DFT results

(110)-oriented HgBe2Te3 surface (Pmn21) by r2SCAN+rVV10 → specific surface energy 0.41 J m-2
(0001)-oriented V6C2N surface (P-31m), outermost layer a half layer of N, subsurface 3 V by DFT-r2SCAN → specific surface energy 3.44 J m-2
(11-20)-oriented TaNi4Al3 surface (R-3m), spin-unpolarized by DFT-r2SCAN → specific surface energy 1.87 J m-2
(02-21)-oriented Fe4AlSi3 surface (R3) by DFT-r2SCAN → specific surface energy 2.09 J m-2
(110)-oriented BeCdSi2P4 surface (I-4) by DFT-r2SCAN → specific surface energy 0.93 J m-2
LaZnSbO (P4/nmm), (100) surface, ending in LaZnSbO over LaZnSbO by DFT-r2SCAN → specific surface energy 0.74 J m-2
Ta3MnRu2 (P4/mmm), (110) surface, 8.6 Å film by DFT-HSE06 (remark: doubtful: it includes the strain energy of another functional's geometry) → specific surface energy 2.76 J m-2
(110)-oriented LiMgPtSb surface (F-43m), 6.9 Å slab by rMS-RPBEl (remark: doubtful: it includes the strain energy of another functional's geometry) → specific surface energy 0.56 J m-2
(101)-oriented LiNiSi surface (Pnma), spin-unpolarized by DFT-r2SCAN → specific surface energy 1.01 J m-2
(211)-oriented RbAu surface (Pm-3m), outermost layer RbAu, subsurface RbAu by DFT-r2SCAN → specific surface energy 0.23 J m-2
Ni2SeTe2 (P-1), (001) surface, 5.0 Å film by DFT (LDA) (remark: doubtful: it includes the strain energy of another functional's geometry) → specific surface energy 0.44 J m-2
CaB2C6 (Fmm2), (010) surface by DFT-r2SCAN (remark: may be polar) → specific surface energy 1.09 J m-2
(110)-oriented γ-FeSi2 surface, 7.6 Å slab by DFT-PBEsol → specific surface energy 1.77 J m-2
(010)-oriented Li2FeBr4 surface (Cmmm), outermost layer a half layer of FeBr2, subsurface Br by r2SCAN+U → specific surface energy 0.17 J m-2
(110)-oriented MgSc2Ir surface (P4/mmm), 17.6 Å slab by DFT-r2SCAN → specific surface energy 1.14 J m-2
(0001)-oriented Bi3SbTe6 surface (R-3m) by r2SCAN+rVV10 → specific surface energy 0.16 J m-2
(100)-oriented Ca2Ir2Ni surface (Immm), 10.8 Å slab by WC (remark: doubtful: it includes the strain energy of another functional's geometry) → specific surface energy 1.50 J m-2
(111)-oriented Pt5AgSi surface (P4/mmm) by DFT-PBEsol → specific surface energy 1.72 J m-2
(001)-oriented La4Co2Sn5 surface (C2/m), outermost layer Sn, subsurface 2 La by DFT-r2SCAN → specific surface energy 1.08 J m-2
(150)-oriented Ba5Pd3 surface (C2/m) by DFT-r2SCAN (remark: perhaps lowered by a distortion) → specific surface energy 0.42 J m-2
(010)-oriented AgInSeS surface (Cc), outermost layer Ag, subsurface InSeS by r2SCAN+rVV10 → specific surface energy 0.51 J m-2
K3VSe4 (I-42m), (101) surface by r2SCAN+rVV10 (remark: perhaps lowered by a distortion) → specific surface energy 0.16 J m-2
ScO2 (C2/m), (001) surface by DFT-r2SCAN → specific surface energy 1.19 J m-2
(011)-oriented α-PbO2-type ZnF2 surface by r2SCAN+rVV10 → specific surface energy 0.86 J m-2
(100)-oriented orthorhombic CaMoO3 surface by DFT-r2SCAN → specific surface energy 1.45 J m-2
Sc2S (P4/nmm), (110) surface, ending in Sc2S over Sc2S by DFT-r2SCAN → specific surface energy 0.90 J m-2
(010)-oriented Au3Sb2 surface (Pbam), 4.2 Å slab by MACE-MPA-0 (machine-learned potential) → specific surface energy 0.16 J m-2
(100)-oriented Co(BF4)F surface (C2/c), outermost layer F, subsurface F and CoBF by r2SCAN+U → specific surface energy 0.28 J m-2
(100)-oriented Mg2AuGaSe4 surface (I-42m), 14.8 Å slab by SG4 (remark: doubtful: it includes the strain energy of another functional's geometry) → specific surface energy 0.51 J m-2
(01-12)-oriented Sc3CuGa2 surface (P-3m1) by DFT-r2SCAN → specific surface energy 1.42 J m-2
Mg2CdSe3 (Cmc21), (010) surface by DFT-r2SCAN → specific surface energy 0.44 J m-2
(101)-oriented defect chalcopyrite CdAl2Te4 surface by r2SCAN+rVV10 (remark: may be polar) → specific surface energy 0.50 J m-2